Computed values

## KTi3Bi5 (space group P6/mmm)
r²SCAN+rVV10 results
unscreened free-electron (Drude) plasma energy: 3.87 eV
minimum unscreened plasma energy over polarizations: 1.09 eV
lowest plasmon frequency: 13.90 eV
solar absorptance α_s (opaque): 52 %
daylight transmittance of a 10 nm film: 35 %
spectral extent of optical hyperbolicity: 0.24 eV

## Ag8Au3 (space group C2/m, monoclinic)
r2SCAN results
unscreened free-electron (Drude) plasma energy: 7.92 eV
minimum unscreened plasma energy over polarizations: 7.71 eV
localised surface plasmon Q factor (−ε_1/ε_2) for 633 nm light: 7.8
solar absorptance α_s (opaque): 12 %
daylight transmittance of a 10 nm film: 60 %
spectral extent of optical hyperbolicity: 0.00 eV

## kappa-phase Zr9Re4B
r2SCAN results
unscreened free-electron (Drude) plasma energy: 1.91 eV
minimum unscreened plasma energy over polarizations: 1.62 eV
lowest plasmon frequency: 19.30 eV
solar absorptance α_s (opaque): 42 %
daylight transmittance of a 10 nm film: 16 %
spectral extent of optical hyperbolicity: 0.00 eV

## Sc2Zn3Ge3 (space group Pmmm, orthorhombic)
r2SCAN results
unscreened free-electron (Drude) plasma energy: 5.65 eV
minimum unscreened plasma energy over polarizations: 5.49 eV
lowest plasmon frequency: 15.71 eV
localised surface plasmon Q factor (−ε_1/ε_2) for 633 nm light: 0.29
solar absorptance α_s (opaque): 31 %
daylight transmittance of a 10 nm film: 15 %

## Sr2Ir3AuSn4 (space group P-4m2, tetragonal)
r2SCAN results
unscreened free-electron (Drude) plasma energy: 3.91 eV
minimum unscreened plasma energy over polarizations: 2.53 eV
localised surface plasmon Q factor (−ε_1/ε_2) for 633 nm light: 0.36
solar absorptance α_s (opaque): 37 %
daylight transmittance of a 10 nm film: 35 %
average interband contribution to Im(ε) in the 800–2500 nm range: 41

## Ni4Zn3Si (space group P4/mmm, tetragonal)
r2SCAN results
unscreened free-electron (Drude) plasma energy: 5.48 eV
minimum unscreened plasma energy over polarizations: 5.16 eV
lowest plasmon frequency: 16.88 eV
localised surface plasmon Q factor (−ε_1/ε_2) for 633 nm light: 0.56
solar absorptance α_s (opaque): 37 %
daylight transmittance of a 10 nm film: 38 %

## Sc2MgAu3 (space group P4/mmm)
r2SCAN results
unscreened free-electron (Drude) plasma energy: 5.65 eV
minimum unscreened plasma energy over polarizations: 5.41 eV
lowest plasmon frequency: 11.69 eV
localised surface plasmon Q factor (−ε_1/ε_2) for 633 nm light: 0.68
solar absorptance α_s (opaque): 35 %
daylight transmittance of a 10 nm film: 42 %

## AgAu4In (space group Cmmm, orthorhombic)
r2SCAN results
unscreened free-electron (Drude) plasma energy: 8.23 eV
minimum unscreened plasma energy over polarizations: 8.09 eV
localised surface plasmon Q factor (−ε_1/ε_2) for 633 nm light: 2.1
solar absorptance α_s (opaque): 19 %
daylight transmittance of a 10 nm film: 41 %
spectral extent of optical hyperbolicity: 0.00 eV

## Fe4Co3 (space group R-3m, rhombohedral)
r2SCAN results
unscreened free-electron (Drude) plasma energy: 6.78 eV
minimum unscreened plasma energy over polarizations: 6.62 eV
lowest plasmon frequency: 7.00 eV
localised surface plasmon Q factor (−ε_1/ε_2) for 633 nm light: 0.28
solar absorptance α_s (opaque): 35 %
daylight transmittance of a 10 nm film: 25 %

## SrNb5O8 (space group P4/m, tetragonal)
r2SCAN results
unscreened free-electron (Drude) plasma energy: 2.37 eV
minimum unscreened plasma energy over polarizations: 2.16 eV
lowest plasmon frequency: 3.05 eV
interband absorption edge: 0.55 eV
optical transparency window width ΔE above the plasmon: 0.00 eV
solar absorptance α_s (opaque): 65 %

## Nb3Mo4 (space group I4/mmm, tetragonal)
r2SCAN results
unscreened free-electron (Drude) plasma energy: 7.55 eV
minimum unscreened plasma energy over polarizations: 7.10 eV
lowest plasmon frequency: 11.06 eV
localised surface plasmon Q factor (−ε_1/ε_2) for 633 nm light: 0.11
solar absorptance α_s (opaque): 33 %
daylight transmittance of a 10 nm film: 16 %

## Mg2MoRu (space group P4mm, tetragonal)
r2SCAN results
unscreened free-electron (Drude) plasma energy: 3.29 eV
minimum unscreened plasma energy over polarizations: 1.60 eV
lowest plasmon frequency: 14.62 eV
solar absorptance α_s (opaque): 44 %
daylight transmittance of a 10 nm film: 14 %
spectral extent of optical hyperbolicity: 0.12 eV

## RhAu2Zn2 (space group Cmmm, orthorhombic)
r2SCAN results
unscreened free-electron (Drude) plasma energy: 5.87 eV
minimum unscreened plasma energy over polarizations: 5.47 eV
localised surface plasmon Q factor (−ε_1/ε_2) for 633 nm light: 0.65
solar absorptance α_s (opaque): 34 %
daylight transmittance of a 10 nm film: 31 %
spectral extent of optical hyperbolicity: 0.00 eV

## Ti5Mo4Pd (space group P4/mmm, tetragonal)
r2SCAN results
unscreened free-electron (Drude) plasma energy: 5.22 eV
minimum unscreened plasma energy over polarizations: 3.56 eV
lowest plasmon frequency: 10.98 eV
localised surface plasmon Q factor (−ε_1/ε_2) for 633 nm light: 0.24
solar absorptance α_s (opaque): 33 %
daylight transmittance of a 10 nm film: 23 %

## Pt6B (space group Fddd, orthorhombic)
r2SCAN results
unscreened free-electron (Drude) plasma energy: 5.64 eV
minimum unscreened plasma energy over polarizations: 5.26 eV
localised surface plasmon Q factor (−ε_1/ε_2) for 633 nm light: 0.71
solar absorptance α_s (opaque): 28 %
daylight transmittance of a 10 nm film: 26 %
spectral extent of optical hyperbolicity: 0.00 eV

## Fe2Pd2Pt (space group Immm, orthorhombic)
r2SCAN results
unscreened free-electron (Drude) plasma energy: 6.05 eV
minimum unscreened plasma energy over polarizations: 5.23 eV
solar absorptance α_s (opaque): 36 %
daylight transmittance of a 10 nm film: 15 %
spectral extent of optical hyperbolicity: 0.00 eV
average interband contribution to Im(ε) in the 800–2500 nm range: 28

## Sr2Ni5Si4 (space group C2/m, monoclinic)
r2SCAN results
unscreened free-electron (Drude) plasma energy: 3.28 eV
minimum unscreened plasma energy over polarizations: 1.87 eV
lowest plasmon frequency: 14.93 eV
localised surface plasmon Q factor (−ε_1/ε_2) for 633 nm light: 0.18
solar absorptance α_s (opaque): 45 %
daylight transmittance of a 10 nm film: 37 %

## Y5Rh2Ir (space group Pbam)
r2SCAN results
unscreened free-electron (Drude) plasma energy: 2.39 eV
minimum unscreened plasma energy over polarizations: 2.24 eV
lowest plasmon frequency: 11.54 eV
solar absorptance α_s (opaque): 45 %
daylight transmittance of a 10 nm film: 27 %
spectral extent of optical hyperbolicity: 0.00 eV

## Y2Mg3Pd4 (space group P-3m1, trigonal)
r2SCAN results
unscreened free-electron (Drude) plasma energy: 5.22 eV
minimum unscreened plasma energy over polarizations: 4.98 eV
lowest plasmon frequency: 11.58 eV
localised surface plasmon Q factor (−ε_1/ε_2) for 633 nm light: 0.75
solar absorptance α_s (opaque): 33 %
daylight transmittance of a 10 nm film: 45 %

## Ti4CuZn3 (space group P4/mmm, tetragonal)
r2SCAN results
unscreened free-electron (Drude) plasma energy: 4.54 eV
minimum unscreened plasma energy over polarizations: 3.75 eV
lowest plasmon frequency: 15.04 eV
solar absorptance α_s (opaque): 43 %
daylight transmittance of a 10 nm film: 27 %
spectral extent of optical hyperbolicity: 0.00 eV

## Ta5FeRu4 (space group P4/mmm, tetragonal)
r2SCAN results
unscreened free-electron (Drude) plasma energy: 4.05 eV
minimum unscreened plasma energy over polarizations: 2.77 eV
lowest plasmon frequency: 16.13 eV
solar absorptance α_s (opaque): 42 %
daylight transmittance of a 10 nm film: 18 %
spectral extent of optical hyperbolicity: 0.00 eV

## Nb12RuSn3 (space group Pmmm, orthorhombic)
r2SCAN results
unscreened free-electron (Drude) plasma energy: 2.40 eV
minimum unscreened plasma energy over polarizations: 2.20 eV
lowest plasmon frequency: 19.67 eV
localised surface plasmon Q factor (−ε_1/ε_2) for 633 nm light: 0.27
solar absorptance α_s (opaque): 35 %
daylight transmittance of a 10 nm film: 17 %

## MgRh3B (space group P63/mmc, hexagonal)
r2SCAN results
unscreened free-electron (Drude) plasma energy: 4.36 eV
minimum unscreened plasma energy over polarizations: 4.08 eV
lowest plasmon frequency: 15.25 eV
localised surface plasmon Q factor (−ε_1/ε_2) for 633 nm light: 0.07
solar absorptance α_s (opaque): 36 %
daylight transmittance of a 10 nm film: 18 %

## Hf2ZrNbN (space group P4/mmm, tetragonal)
r2SCAN results
unscreened free-electron (Drude) plasma energy: 4.62 eV
minimum unscreened plasma energy over polarizations: 4.48 eV
lowest plasmon frequency: 18.68 eV
localised surface plasmon Q factor (−ε_1/ε_2) for 633 nm light: 0.12
solar absorptance α_s (opaque): 42 %
daylight transmittance of a 10 nm film: 25 %